First-principles data

## DyAl3(0001) slab (#166), Dy-terminated, with 3 Al beneath
r2SCAN meta-GGA results
outer atoms move out from slab middle (Dy): 0.01 Å

## Au4Ga4Sn3 (Immm)
r2SCAN meta-GGA results
reflectance (450 nm): 80 %
reflectance (550 nm): 79 %
reflectance (633 nm): 80 %
reflectance (650 nm): 80 %

## Y3ScRh4 (P4/mmm)
r2SCAN meta-GGA results
field gradient Vzz (Sc): 0.25 ×10²¹ V/m²
field gradient's asymmetry (Sc): 0.00
quadrupole coupling size (Sc): 1.34 MHz
highest NQR line (Sc): 0.286 MHz

## CaMn2O2(PO4)2 (#70)
r2SCAN+U results
largest spin moment within a sphere: 2.28 μB
mean spin splitting in the top 1 eV of filled states: 0.052 eV
mean spin splitting in the bottom 1 eV of empty states: 0.090 eV
best other order less best altermagnet: 0.2 meV per magnetic atom

## SrTe3O8 (#84)
r2SCAN meta-GGA results
highest polar longitudinal frequency: 731 cm-1

## Hf4Mn3Cu (Pmmm)
r2SCAN + SOC results
orbital moments (spins along a, Cu): 0.011 μB
orbital moments (spins along b, Cu): 0.009 μB

## Hf2Si3C5 (#119)
BEEF-vdW results
volume: 13 Å³/atom

## HgBeTe2 (#122)
an optimally tuned hybrid (PBE-based) results
tuned share of exact exchange at short range: 30.1 %
spread of the Wannier function that it's tuned on: 4.34 Å²

## AgCuAl2Te4 (#121), N replacing Te, in the growth regime where the defect forms most readily
r2SCAN+rVV10 with HSE06 band edges results
formation energy with Fermi level in mid gap: 2.60 eV

## LaRhGa3 (#63)
r2SCAN meta-GGA results
width of hyperbolic range: 0.00 eV
mean interband ε2 from 800 to 2500 nm: 37

## CaIn2Se4 (#111)
r2SCAN meta-GGA results
bulk modulus: 29 GPa

## Ba2MgSe3 (#62), at a temperature of 600 K
r2SCAN+rVV10 results
median free path (heat carriers): 10 nm
median speed (heat carriers): 1.8 km/s
median lifetime (heat carriers): 5.5 ps

## Sb2S3, neutral S-site vacancy (site 2 of 3) in a sheet, supercell of 30 atoms
sX-LDA results
electron affinity: 4.1 eV

## Sc2MgPd4Al (#123)
r2SCAN meta-GGA results
quadrupole coupling size (Pd): 35.3 MHz
highest NQR line (Pd): 9.75 MHz
field gradient Vzz (Al): 0.11 ×10²¹ V/m²
field gradient's asymmetry (Al): 0.00
quadrupole coupling size (Al): 0.395 MHz
highest NQR line (Al): 0.118 MHz

## Ba2MgSi2O7 (P-421m), P on Si's site, in the growth that favours it most
r2SCAN with HSE06 band edges results
remark: further charges may be stable
formation energy with Fermi level at valence band top (charge +1): -3.19 eV
formation energy with Fermi level at valence band top (charge -1): 7.27 eV

## Yb2RhRuO6 (#12)
r2SCAN meta-GGA results
states at Fermi level with spin-orbit coupling: 0.88 per eV per atom